{"compound": "CrF3", "space_group": "Fddd", "method": "r²SCAN+U", "conventional cell volume [Å³]": 780.2, "number of atoms in the cell": 64}
{"compound": "WZnAl2", "space_group": "P4/nmm", "method": "PBEsol", "conventional cell volume [Å³]": 115.7, "number of formula units Z": 2}
{"compound": "Si5Ge6C", "space_group": "P3m1", "method": "SOGGA", "conventional cell volume (Z = 1) [Å³]": 235.1}
{"compound": "LaYFe2CSi2", "space_group": "Cm", "method": "SevenNet-0 (machine-learned potential)", "conventional cell volume [Å³]": 231.9, "number of formula units Z": 2, "volume per atom [Å³]": 16.56}
{"compound": "Hf2Zr5TiC4N4", "space_group": "C2/m", "method": "r2SCAN", "conventional cell volume [Å³]": 388.4, "number of formula units Z": 2}
{"compound": "HfTi2Fe3IrRh2Ga3", "space_group": "Cm", "method": "r2SCAN", "conventional cell volume [Å³]": 324.3, "number of atoms in the cell": 24}
{"compound": "Cu2CoAl4", "space_group": "P4/mmm", "method": "r²SCAN+rVV10", "conventional cell volume [Å³]": 94.47, "number of formula units Z": 1}
{"compound": "CaIn2SbP", "space_group": "P6_3mc", "method": "MACE-MPA-0 (machine-learned potential)", "conventional cell volume [Å³]": 291.9, "number of atoms in the cell": 10, "volume per atom [Å³]": 29.19}
{"compound": "Cs6TeI2Br2", "space_group": "C2/m", "method": "r²SCAN+rVV10", "conventional cell volume (22 atoms) [Å³]": 1289}
{"compound": "HfZr3N2", "space_group": "P-3m1", "method": "r2SCAN", "conventional cell volume [Å³]": 193.6, "number of formula units Z": 2, "volume per atom [Å³]": 16.13}
{"compound": "HfNbC2", "space_group": "R-3m", "method": "LDA", "conventional cell volume (hexagonal axes, 12 atoms) [Å³]": 136.5, "volume per atom [Å³]": 11.37}
{"compound": "CaMg2Cu2", "space_group": "I4/mmm", "method": "r²SCAN+D3(BJ)-ATM", "conventional cell volume [Å³]": 200.5, "number of formula units Z": 2, "volume per atom [Å³]": 20.05}
{"compound": "CsLiMn3O6", "space_group": "C2", "method": "SevenNet-0+D3(BJ) (machine-learned potential)", "conventional cell volume (22 atoms) [Å³]": 298.2}
{"compound": "Bi2Se2S", "space_group": "R-3m", "method": "r2SCAN", "conventional cell volume (hexagonal axes, 15 atoms) [Å³]": 438.4}
{"compound": "Au3Ag4In5", "space_group": "Cm", "method": "optB88-vdW", "conventional cell volume (Z = 2) [Å³]": 506.0, "volume per atom [Å³]": 21.09}
{"compound": "Li3TaPd3S4", "space_group": "P-43m", "method": "r2SCAN", "conventional cell volume (11 atoms) [Å³]": 197.8}
{"compound": "2H-tantalum(IV) sulfide", "space_group": "P6_3/mmc", "method": "r²SCAN+D3(BJ)", "conventional cell volume (6 atoms) [Å³]": 117.3}
{"compound": "W3Ta4Mo5", "space_group": "Imm2", "method": "r2SCAN", "conventional cell volume [Å³]": 392.6, "number of formula units Z": 2}
{"compound": "Ru(CN)2", "space_group": "P42/mnm", "method": "r2SCAN", "conventional cell volume [Å³]": 129.5, "number of formula units Z": 2, "volume per atom [Å³]": 12.95}
{"compound": "MoCo3Al2", "space_group": "P4/mmm", "method": "r2SCAN", "conventional cell volume [Å³]": 70.15, "number of atoms in the cell": 6}
{"compound": "Ni2Fe3", "space_group": "Immm", "method": "MEAM (force field)", "conventional cell volume [Å³]": 115.9, "number of formula units Z": 2}
{"compound": "Sr2CuGe2Si", "space_group": "Fmmm", "method": "r2SCAN", "conventional cell volume (48 atoms) [Å³]": 1125}
{"compound": "silicon carbide", "space_group": "P3m1", "method": "PBEsol", "conventional cell volume (Z = 5) [Å³]": 103.4, "volume per atom [Å³]": 10.34}
{"compound": "NiAs-type palladium antimonide", "method": "r2SCAN", "conventional cell volume [Å³]": 82.53, "number of formula units Z": 2}